| compound | space group | method | result |
|---|---|---|---|
| Mg5ZrTa3 | C2 | PBEsol | unit cell volume (18 atoms) 363.7 Å³ |
| Rb2AgFeCl6 | I4/m | r2SCAN+U+rVV10 | volume of the conventional unit cell (20 atoms) 510.4 Å³ |
| cubic BaPbO3 | Pm-3m | PBEsol | unit cell volume 78.56 Å³; number of atoms in the cell 5 |
| Na2Ti2Sb2O | I4/mmm | PBE0 | unit cell volume (Z = 2) 290.5 Å³ |